When NiCu2F6 [C2/c] is calculated with r2SCAN+U, the quadrupole coupling size (Ni) is 4.48 MHz and the highest NQR line (Ni) is 2.31 MHz.
When CaAg2TlCl8 [P2/m] is calculated with r2SCAN+rVV10, the quadrupole coupling size (Ca) is 0.689 MHz and the highest NQR line (Ca) is 0.133 MHz.
We ran r2SCAN+rVV10 on KNaAgP [P21/m] and found that its quadrupole coupling size (Na) is 1.47 MHz, its highest NQR line (Na) is 0.848 MHz, its field gradient Vzz (Ag) is -22.6 ×10²¹ V/m², its field gradient's asymmetry (Ag) is 0.33, its field gradient Vzz (P) is -2.45 ×10²¹ V/m² and its field gradient's asymmetry (P) is 0.50.
When CaCs2At2Cl2 [I4/mmm] is calculated with r2SCAN+rVV10, the quadrupole coupling size (Ca) is 0.841 MHz, the highest NQR line (Ca) is 0.180 MHz, the field gradient Vzz (At) is 18.2 ×10²¹ V/m², the field gradient's asymmetry (At) is 0.00, the field gradient Vzz (Cl) is 4.07 ×10²¹ V/m² and the field gradient's asymmetry (Cl) is 0.24.
When RuCaB4 [Cmmm] is calculated with r2SCAN meta-GGA, the quadrupole coupling size (Ru) is 34.4 MHz and the highest NQR line (Ru) is 9.68 MHz.
When Ni2VBO6 [Pnma] is calculated with r2SCAN+U, the quadrupole coupling size (V) is 8.23 MHz, the highest NQR line (V) is 1.58 MHz, the field gradient Vzz (B) is 0.74 ×10²¹ V/m², the field gradient's asymmetry (B) is 0.80, the quadrupole coupling size (B) is 0.721 MHz and the highest NQR line (B) is 0.397 MHz.
When PdPt2Sb [P4/mmm] is calculated with r2SCAN meta-GGA, the quadrupole coupling size (Sb) is 19.8 MHz and the highest NQR line (Sb) is 5.93 MHz.
When C14H12BF2NO2 [Cc] is calculated with r2SCAN+rVV10, the quadrupole coupling size (N) is 1.60 MHz and the highest NQR line (N) is 1.46 MHz.
We ran r2SCAN meta-GGA on In2Cu2Pt4B [I4/mmm] and found that its quadrupole coupling size (In) is 92.4 MHz, its highest NQR line (In) is 15.4 MHz, its field gradient Vzz (B) is 1.33 ×10²¹ V/m², its field gradient's asymmetry (B) is 0.00, its quadrupole coupling size (B) is 1.30 MHz and its highest NQR line (B) is 0.652 MHz.
We ran r2SCAN meta-GGA on ZnLi2GeO4 [Pc] and found that its quadrupole coupling size (Ge) is 3.61 MHz and its highest NQR line (Ge) is 0.591 MHz.
When Mg2BaF7 [Cmmm] is calculated with r2SCAN meta-GGA, the quadrupole coupling size (Mg) is 7.22 MHz and the highest NQR line (Mg) is 1.93 MHz.
We ran r2SCAN meta-GGA on AuCu2Sc [Pmmn] and found that its quadrupole coupling size (Cu) is 7.02 MHz and its highest NQR line (Cu) is 3.59 MHz.
We ran r2SCAN meta-GGA on Ir4GdB4 [P42/n] and found that its quadrupole coupling size (B) is 1.35 MHz and its highest NQR line (B) is 0.724 MHz.
When delafossite PdCoO2 is calculated with r2SCAN+U, the quadrupole coupling size (O) is 2.17 MHz and the highest NQR line (O) is 0.650 MHz.
When Co2Sr4BaN4 [P4/ncc] is calculated with r2SCAN meta-GGA, the quadrupole coupling size (Sr) is 52.9 MHz, the highest NQR line (Sr) is 8.62 MHz, the field gradient Vzz (Co) is -4.09 ×10²¹ V/m², the field gradient's asymmetry (Co) is 0.71, the quadrupole coupling size (Co) is 41.5 MHz and the highest NQR line (Co) is 8.43 MHz.
When NaLiPbCl4 [Imma] is calculated with r2SCAN+rVV10, the quadrupole coupling size (Li) is 0.051 MHz, the highest NQR line (Li) is 0.028 MHz, the field gradient Vzz (Pb) is -7.14 ×10²¹ V/m² and the field gradient's asymmetry (Pb) is 0.04.